When Sc9Al3N2 (space group P-3m1) is calculated with r2SCAN (remark: without LO-TO splitting), the ω_max(Γ) is 491 1/cm.